{"formula": "Rb2PdH2", "sg": "I4/mmm", "xc": "DFT-r2SCAN", "bulk modulus [GPa]": 17}
{"formula": "Fe5Sn7", "sg": "No. 107", "xc": "DFT-r2SCAN", "bulk modulus [GPa]": 65}